DFT results

Calculations on orthorhombic NbNiB2 (space group Pnma, No. 62) with r2SCAN yield a highest mode slope of 4.2 cm-1/GPa, a highest mode Gruneisen parameter of 1.60, a least Gruneisen parameter of modes from 50 cm-1 of 1.29 and a bulk modulus of 285 GPa.
With r2SCAN, we obtain for monoclinic strontium gallate (space group P2_1/c, No. 14) a rms displacement along one axis at 0 K (Sr) of 0.042 Å, a rms displacement along one axis at 0 K (Ga) of 0.039 Å and a rms displacement along one axis at 0 K (O) of 0.060 Å.
Calculations on hole carriers in trigonal thallium pyrovanadate (space group P-3m1, No. 164) with HSE06 + spin-orbit coupling yield a Seebeck coefficient at 900 K (doping 1e+18 per cm³) of 600 μV/K, a Seebeck coefficient at 900 K (doping 1e+19 per cm³) of 403 μV/K, a Seebeck coefficient at 900 K (doping 1e+20 per cm³) of 217 μV/K and a Seebeck coefficient at 900 K (doping 1e+21 per cm³) of 89 μV/K.
With r2SCAN, we obtain for the (001) surface of Cu2Te2O5Cl2 (space group P-4) (ending in Cu2O2 over 2 Cl) a moment within spheres of topmost atoms (Cu) of 0.64 μB.
Calculations on AgPSe3F6 (space group C2/m) with r²SCAN + spin-orbit coupling yield a undoped Seebeck coefficient (best conducting, 900 K) of 687 μV/K, a undoped Seebeck coefficient (second, 900 K) of 259 μV/K and a undoped Seebeck coefficient (third, 900 K) of -888 μV/K.
Calculations on monoclinic C8H18As2O4 (space group C2/m, No. 12) (at 1 GPa) with HSE06+D3 yield a calculated band gap of 5.49 eV.
Calculations on triclinic C17Fe5PtO16 (space group P-1, No. 2) with r²SCAN+D3(BJ) yield a calculated band gap of 1.84 eV.
Calculations on orthorhombic Zr4N3 (space group Cmmm, No. 65) (under biaxial strain of -1.2% in the (001) plane) with PET-OMAD-S (machine-learned potential) yield a volume of 13.3 Å³/atom.
Calculations on hexagonal Na3Sr3GaP4 (space group P6_3mc, No. 186) with r²SCAN+rVV10 yield an isochoric specific heat at 298 K of 0.491 J/(g K).
With r²SCAN+U, we obtain for monoclinic Ag6CuF8 (space group C2/m, No. 12) a formation energy of -1.27 eV/atom.
With r2SCAN, we obtain for monoclinic Ca4Ta2O9 (space group P2_1/c, No. 14) (600 K) a frequency below which heat is carried in 100 nm grains (50%) of 54 cm-1 and a frequency below which heat is carried in 100 nm grains (90%) of 283 cm-1.
With r²SCAN+rVV10, we obtain for C14H19N7 (space group P-1) a nearest neighbours (C–H) of 1.08 Å, a nearest neighbours (C–N) of 1.33 Å and a nearest neighbours (N–N) of 1.35 Å.